Computed values

Task: estimate the DFT-r2SCAN result for LaPd8P2 (C2/m).
Answer: imaginary part of the interband dielectric function at 0.5 eV 63, imaginary part of the interband dielectric function at 0.75 eV 48, imaginary part of the interband dielectric function at 1 eV 42, imaginary part of the interband dielectric function at 1.25 eV 32, imaginary part of the interband dielectric function at 1.5 eV 26 and imaginary part of the interband dielectric function at 2 eV 19

Q: What does DFT-PBEsol give for PdPtFeTe6 (P312)?
A: The ρ is 8.894 g/cm^3, the average nearest-neighbor distance is 2.570 Å, the lattice parameter a is 6.814 Å, the lattice parameter c is 5.214 Å and the mean distance d_avg of the 6 nearest atoms from the Fe site is 2.535 Å.

Q: What does r2SCAN+U give for LuNi7O12 (Im-3)?
A: The magnetic moment on the oxygen atom is -0.10 μB.

Q: What does DFT-r2SCAN give for Ir2Al8Ge (C2/m)?
A: The bulk modulus B0 is 135 GPa.

Q: What does derived from AMSET without the carriers' screening of phonons (r2SCAN's bands fitted to HSE06's, with spin-orbit coupling), and from the phonons' Boltzmann equation (r2SCAN+rVV10) give for NbSe2I2 (C2/m)?
A: The peak p-type ZT at 600 K with the lattice thermal conductivity scaled from 300 K is 0.228.

Task: estimate the DFT-r2SCAN result for ScCuZnIn (F-43m).
Answer: bulk modulus B0 96 GPa

Task: estimate the vdW-DF3-opt1 result for GaAl3As3Sb (P3m1) (remark: doubtful: it includes the strain energy of another functional's geometry).
Answer: E_f -0.3 eV per atom

Task: estimate the Boltzmann equation in r2SCAN result for Ca6ZrO8 (Fm-3m).
Answer: coherence fraction κC/(κP + κC) at 300 K from r2SCAN BTE calculations 5.52 %, ratio of largest to smallest principal lattice thermal conductivity at 300 K from the phonon Boltzmann equation at the r²SCAN level 1.00, smallest principal value of the lattice thermal conductivity tensor at 300 K from the Boltzmann transport equation with r²SCAN 7.49 W/(m K), average phonon broadening relative to mode frequency at 300 K from the BTE with the r2SCAN functional 1.91 %, average lattice thermal conductivity at 300 K from the Boltzmann transport equation with r2SCAN 7.49 W/(m K) and average lattice thermal conductivity at 300 K for a grain size of 20 nm (r2SCAN) 2.92 W/(m K)

Task: estimate the r2SCAN and HSE06 result for AgInCr4Se8 (F-43m).
Answer: high-frequency dielectric constant ε∞ 9.52, ionic dielectric constant ε_ion 2.13, n 3.09, refractive index anisotropy (Δn) 0.000, reflectivity below the band gap 0.261 and high-frequency polarizability α∞ 55.3 Å³ per formula unit

Q: What does DFT-PBEsol give for In4AlP4Sb (Imm2) (ε_biax = -3% in the (001) plane)?
A: The 50th-percentile optical transition energy is 3.867 eV, the strain energy is 13.47 meV/atom and the ⟨σ∥⟩ (tension positive) is -2.855 GPa.

Q: What does DFT-r2SCAN give for LaCu4Zn8 (I4/mmm)?
A: The avg. Bader vol. (La) is 21.0 Å³, the avg. Bader vol. (Cu) is 13.7 Å³ and the avg. Bader vol. (Zn) is 14.6 Å³.

Task: estimate the r2SCAN+rVV10 result for melt-quenched amorphous Hf28Y3.9Mg3.2O65 (remark: a learned potential made the glass).
Answer: optical dielectric constant 4.16 and ε_static 18.8

Q: What does DFT-HSE06 give for C14H24N2NiO15P4 (C2/c) ((001) biaxial strain, ε∥ = +2%, ε⊥ = 0)?
A: The theoretical energy gap is 4.1 eV.

Q: What does DFT-r2SCAN give for SrPt3Si (C2/m)?
A: The N(EF) with SOC is 0.38 per eV per atom.

Task: estimate the DFT-r2SCAN result for LiRh4Al3 (I4/mmm).
Answer: cell volume per atom 13 Å^3/atom

Q: What does DFT-r2SCAN give for Y2MnGaC (P4/mmm)?
A: The worst-axis ρ0λ is 25.7 ×10⁻¹⁶ Ω m².

Q: What does DFT-PBEsol give for TiS (P63/mmc)?
A: The shear modulus is 100 GPa and the Young's modulus E is 247 GPa.

Task: estimate the r2SCAN+rVV10 shifted to the HSE06 gap result for CsNaThCl6 (P-31c).
Answer: n(0) 1.58, high-frequency dielectric constant ε∞ 2.51, 589 nm refractive index 1.60, double refraction at long wavelengths 0.001, Δn at 589 nm 0.002 and Abbe coefficient 46

Q: What does r2SCAN+rVV10 give for SrPd2F6 (C2/m)?
A: The total magnetic moment per atom is 0.0 μ_B/atom.

Task: estimate the DFT-r2SCAN result for Ca2Pd7InP3 (I-4m2).
Answer: cell volume per atom 17 Å^3/atom

Q: What does r2SCAN with HSE06 band edges give for copper on the magnesium site in cubic Mg2Ge (in the growth limit that most favours this defect)?
A: The formation energy at the VBM for charge state 0 is 1.12 eV and the formation energy at the VBM for charge state -1 is 1.14 eV.

Task: estimate the DFT-r2SCAN result for Ta4NiIr7 (C2/m) (+1% biaxial strain in the (001) plane).
Answer: near-Fermi-level density of states (DOS, window half-width ≈ 0.4 eV) 0.545 states/eV per atom, strain energy 4.515 meV/atom and ⟨σ∥⟩ (tension positive) 4.781 GPa

Task: estimate the r2SCAN+rVV10 result for In2(C2O4)(SeO3)2·4H2O (P-1).
Answer: convex hull distance ΔE_hull 37 meV/atom, cohesion energy 4.24 eV per atom and ρ 3.63 g/cm^3

Task: estimate the r2SCAN+rVV10 result for C3N3Cl3 (C2/c).
Answer: convex hull distance ΔE_hull 103 meV/atom, cohesion energy 4.65 eV per atom and ρ 2.05 g/cm^3